| Formula | Space group | System | Method | Remark | Result | experimental value |
|---|---|---|---|---|---|---|
| Ti$_{2}$RhIrAs$_{2}$ | Pm, monoclinic | titanium vacancy, under growth conditions most conducive to the defect, on the 1a site at (0, 0, 0) | r2SCAN with HSE06 band edges | - | formation energy with Fermi level at valence band top (charge -3) 4.24 eV; formation energy with Fermi level at valence band top (charge -4) 5.08 eV | - |
| C$_{10}$H$_{13}$IO$_{5}$S | P-1, triclinic | - | r2SCAN+rVV10 | - | quadrupole coupling size (I) 913 MHz; highest NQR line (I) 273 MHz | - |
| SnGeTe$_{3}$ | P-31m, trigonal | - | r2SCAN+rVV10 | - | energy of formation -0.16 eV/atom | - |
| YHg$_{3}$ | P6$_{3}$/mmc, hexagonal | - | PBEsol with spin–orbit coupling | - | resistivity at 300 K (a) 32 μΩ cm; resistivity at 300 K (c) 34 μΩ cm | - |
| Ba$_{4}$Mo$_{3}$O$_{10}$ | C2/m, monoclinic | - | r2SCAN+U | - | net moment 0.00 μB/atom | - |
| Al$_{4}$Sb$_{3}$As | P-43m, cubic | substitutional silicon impurity at the aluminum site, Δμ at the growth limit of lowest defect ΔH$_{f}$ | r2SCAN+rVV10 with HSE06 band edges | - | formation energy with Fermi level in mid gap 0.76 eV | - |
| AlN | - | complex of a nitrogen vacancy and a substitutional sulfur impurity at the nitrogen site | HSE | - | binding energy (positive if they attract) (S_N(+1) + v_N(+2) → S_N–v_N(+3)) -0.85 eV; binding energy (positive if they attract) (S_N(+1) + v_N(+1) → S_N–v_N(+2)) -0.35 eV; binding energy (positive if they attract) (S_N(+1) + v_N(0) → S_N–v_N(+1)) 0.49 eV; binding energy (positive if they attract) (S_N(+1) + v_N(-1) → S_N–v_N(0)) 1.22 eV; binding energy (positive if they attract) (S_N(0) + v_N(-1) → S_N–v_N(-1)) 1.67 eV; binding energy (positive if they attract) (S_N(0) + v_N(-2) → S_N–v_N(-2)) 1.69 eV | - |
| Hf$_{6}$CoGa$_{2}$ | P-62m, hexagonal | under an applied pressure of 8 GPa | CHGNet 0.3.0 (machine-learned potential) | - | volume 18.1 Å³/atom | - |
| Li$_{2}$HgCl$_{4}$ | Fd-3m, cubic | - | r2SCAN+rVV10 | - | density 3.94 g/cm³; energy above competing phases 24 meV/atom; cohesive energy 2.87 eV/atom | - |
| HfGeO4 | I41/a | at 600 K | r²SCAN | - | frequency below which heat is carried (50%) 76 cm-1; frequency below which heat is carried (90%) 319 cm-1 | - |
| Sc$_{2}$MnGe$_{2}$ | P4/mbm, tetragonal | - | r²SCAN | - | energy of formation -0.74 eV/atom | - |
| Zr$_{7}$V(P$_{2}$O$_{7}$)$_{8}$ | P-1, triclinic | - | PBE0 | the magnetic order is undecided | largest atomic moment 0.80 μB; magnetisation 0.01 T | - |
| Ag2ZnSiO4 | Pc | bands: hse06, direction: fastest, kelvin: 300, field: 100, length: 50, deformation: 2.3 | ensemble Monte Carlo (on r2SCAN's valleys corrected by HSE06, with an input set by hand) | with an input chosen by hand | maximum drift velocity of electrons 1.91 10⁷ cm/s; field at which electrons reach 90% of their maximum velocity 290 kV/cm; field at the electrons' peak velocity 400 kV/cm; drift velocity of electrons at 100 kV/cm 0.82 10⁷ cm/s; mean energy of electrons at 100 kV/cm 0.055 eV; mean velocity of electrons over their first 50 nm at 100 kV/cm 0.78 10⁷ cm/s | - |
| AgCuSnTe$_{3}$ | P2$_{1}$/m, monoclinic | - | r2SCAN+rVV10 | - | electrons per atom (filled shells, Ag 4d) 9.8; band centre from the Fermi level (filled shells, Ag 4d) -4.59 eV; electrons per atom (filled shells, Cu 3d) 9.7; band centre from the Fermi level (filled shells, Cu 3d) -2.95 eV; electrons per atom (filled shells, Sn 5s) 1.7; band centre from the Fermi level (filled shells, Sn 5s) -6.49 eV | - |
| Fe$_{4}$BiAs$_{12}$ | Im-3, cubic | - | r²SCAN | - | net moment 0.00 μB/atom | - |
| CsTl$_{2}$SeF | P2$_{1}$/m, monoclinic | - | r2SCAN+rVV10 | - | electron density of states mass 0.59 m_e; effective density of conduction states at 300 K 1.1e+19 per cm³; distance to the next conduction band 0.74 eV; hole mass 0.49 m_e; hole density of states mass 1.3 m_e; effective density of valence states at 300 K 3.8e+19 per cm³ | - |
| Cu$_{6}$MnO$_{8}$ | Fm-3m, cubic | - | r2SCAN+U | - | bulk modulus 150 GPa | - |
| chalcopyrite-type ZnSiP$_{2}$ | - | phosphorus-on-zinc antisite defect | r2SCAN with HSE06 band edges | - | zero phonon line (hole capture at charge 0) 1.31 eV; relaxation energy (hole capture at charge 0) 0.46 eV; mean phonon energy (hole capture at charge 0) 29 meV; lower bound on the Huang Rhys factor (hole capture at charge 0) 15.9; classical barrier to nonradiative capture (hole capture at charge 0) 0.39 eV; emission peak if radiative (hole capture at charge 0) 0.85 eV | - |
| Al$_{2}$WN$_{4}$ | P2$_{1}$/c, monoclinic | - | r²SCAN | - | net moment 0.00 μB/atom | - |
| Hg2Zn3S2Te3 | R3m | - | r²SCAN | - | lattice constant a 4.259 Å; lattice constant c 52.46 Å; density 6.312 g/cm³; mean distance to the nearest neighbour 2.531 Å; shortest distance from S to its first shell of neighbours 2.313 Å; longest distance from S to its first shell of neighbours 2.602 Å | - |
| NiTi$_{7}$N$_{8}$ | P2$_{1}$/m, monoclinic | double counting: fixed, bands: pbesol, kelvin: 600 | PBEsol+DMFT at 600 K with a fixed double counting | - | magnetic ions' share of the states at the poorer edge of the gap by DMFT, taken as 0 if there is no gap or a wide band sets it 0.00 % | - |
| CrIn2SbO8 | Cmmm | - | r²SCAN | - | energy of formation -1.70 eV/atom | - |
| NbCu3Zn2 | P4/mmm | - | r²SCAN | - | interband ε2 (0.5 eV) 128; interband ε2 (0.75 eV) 62; interband ε2 (1 eV) 27; interband ε2 (1.25 eV) 15; interband ε2 (1.5 eV) 9.7; interband ε2 (2 eV) 6.5 | - |
| FeF$_{2}$ | Pbca, orthorhombic | - | r2SCAN+U | - | net moment 0.00 μB/atom | FeF2 (amorphous): saturation moment per atom = 1.3 μB (film, approximate; saturated at high field, below 21 K, magnetization) |
| Fm-3m Pd(100) on Fd-3m ZnAl2O4(110) | - | - | r2SCAN+rVV10 with HSE06 band edges | this method failed a lab check: a barrier's change between two metals on one substrate | electron barrier 2.77 eV; hole barrier 3.27 eV | - |
| Hf$_{2}$ZrCN$_{2}$ | I4/mmm, tetragonal | - | PET-OMAD-S (machine-learned potential) | - | lowest optical phonon at the zone centre (negative if imaginary) 124.4 cm⁻¹ | - |
| Hf6SnSb2 | P-62m | - | r²SCAN | - | unscreened plasma energy of free electrons 1.62 eV; lowest plasmon 17.53 eV; plasmonic quality −ε1/ε2 at 633 nm 0.19; sunlight absorbed by an opaque piece 44 %; daylight through a 10 nm film 22 %; width of hyperbolic range 0.00 eV | - |
| Bi2O2S | P-3m1 | -1% biaxial strain in the (0001) plane | HSE | - | lattice constant a 3.914 Å; lattice constant c 6.835 Å; density 8.828 g/cm³; mean distance to the nearest neighbour 2.458 Å; shortest distance from Bi to its first shell of neighbours 2.334 Å; longest distance from Bi to its first shell of neighbours 2.364 Å | - |
| LiIrS2 | P-3m1 | - | HSE | - | theoretical smallest direct gap 2.384 eV | - |
| URuAl | P-62m | - | r²SCAN | - | interband ε2 (0.5 eV) 92; interband ε2 (0.75 eV) 60; interband ε2 (1 eV) 48; interband ε2 (1.25 eV) 36; interband ε2 (1.5 eV) 29; interband ε2 (2 eV) 27 | - |
| Ni3Rh4 | I4/mmm | double counting: fixed, kelvin: 600 | r2SCAN+DMFT at 600 K with a fixed double counting | - | magnetic ions' share of the states at the poorer edge of the gap by DMFT, taken as 0 if there is no gap or a wide band sets it 0.00 % | - |
| Sc$_{7}$Mg$_{2}$ | P-31m, trigonal | - | r²SCAN | - | electrons per atom (filled shells, Sc 3d) 1.9; band centre from the Fermi level (filled shells, Sc 3d) -0.96 eV | - |